DFT results

Calculations on Cu7Mg2Y3 [R-3m] with r²SCAN yield a volume of the unit cell (hexagonal axes) of 614.2 Å³ and a number of atoms in the cell of 36.